DFT results

NiTa2Se2S3 (space group Cmc21) by r2SCAN+rVV10 => cell volume V (32 atoms) 666.9 Å³